Simulation summary

When Ru3V2Ge [Cmmm, No. 65] is calculated with r²SCAN, the energy above the convex hull is 32 meV/atom, the crystal binding energy relative to isolated atoms is 5.71 eV/atom, the DOS(EF) is 0.47 per eV per atom, the bare Sommerfeld coefficient is 6.60 mJ/(mol K²) and the density ρ is 9.85 g/cc.
When Fe2Ge [P-3m1, No. 164] is calculated with r²SCAN, the energy above the convex hull is 107 meV/atom, the crystal binding energy relative to isolated atoms is 4.36 eV/atom, the DOS(EF) is 0.60 per eV per atom, the bare Sommerfeld coefficient is 4.23 mJ/(mol K²) and the density ρ is 8.29 g/cc.
When Cr3RuRh2 [P4/mmm] is calculated with r²SCAN, the energy above the convex hull is 66 meV/atom, the crystal binding energy relative to isolated atoms is 4.64 eV/atom, the DOS(EF) is 1.08 per eV per atom, the bare Sommerfeld coefficient is 15.36 mJ/(mol K²) and the density ρ is 9.48 g/cc.
When LaIn2SnTe4 [P2/m] is calculated with r²SCAN+rVV10, the energy above the convex hull is 114 meV/atom, the crystal binding energy relative to isolated atoms is 3.61 eV/atom, the DOS(EF) is 0.51 per eV per atom, the bare Sommerfeld coefficient is 9.68 mJ/(mol K²), the density ρ is 6.22 g/cc and the formation energy with SOC is -0.723 eV/atom.
We ran r²SCAN+rVV10 on In2Mg3F8 [C2/m, No. 12] and found that its S_vib(50 K) is 43 J/(mol K), its S_vib(100 K) is 108 J/(mol K), its S_vib(200 K) is 234 J/(mol K), its S_vib(298 K) is 335 J/(mol K), its S_vib(600 K) is 542 J/(mol K) and its S_vib(1000 K) is 703 J/(mol K).
When GaRu2Ca2Si [P4mm, No. 99] is calculated with PBEsol+DMFT, the Sommerfeld coefficient γ is 8.082 mJ/(mol K²).
When Ca2Y4Sb3N2 [I4/mmm] is calculated with r²SCAN+rVV10, the energy above the convex hull is 104 meV/atom, the crystal binding energy relative to isolated atoms is 5.07 eV/atom, the DOS(EF) is 0.25 per eV per atom, the bare Sommerfeld coefficient is 6.4 mJ/(mol K²), the density ρ is 5.05 g/cc and the formation energy with SOC is -1.451 eV/atom.
When InNi2Mg [P4/mmm, No. 123] is calculated with PBEsol+DMFT, the Sommerfeld coefficient γ is 6.328 mJ/(mol K²).
When CaPd4In2Ga [R-3m] is calculated with r²SCAN, the energy above the convex hull is 75 meV/atom, the crystal binding energy relative to isolated atoms is 3.91 eV/atom, the DOS(EF) is 0.33 per eV per atom, the bare Sommerfeld coefficient is 6.16 mJ/(mol K²) and the density ρ is 8.81 g/cc.
We ran PBEsol+DMFT on Pd3TiSc2 [P2/m, No. 10] and found that its Sommerfeld coefficient γ is 14.592 mJ/(mol K²).
We ran r²SCAN on omega-zirconium and found that its superconducting energy gap is 0.29 meV, its spread in the pairing gap Δ is 39 %, its London penetration length is 62 nm, its coherence length ξ is 190 nm, its electronic heat capacity coefficient renormalised by electron-phonon coupling is 3.1 mJ/(K² mol of formula units) and its total DOS at the Fermi level (both spins) is 0.84 per eV per atom. Experimentally, Zr (hex, P63/mmc) has a Sommerfeld coefficient of 2.8 mJ/(mol K²).
When In2Zr5Si2 [Cmce, No. 64] is calculated with r²SCAN, the energy above the convex hull is 65 meV/atom, the crystal binding energy relative to isolated atoms is 5.38 eV/atom, the DOS(EF) is 0.54 per eV per atom, the bare Sommerfeld coefficient is 11.52 mJ/(mol K²) and the density ρ is 6.56 g/cc.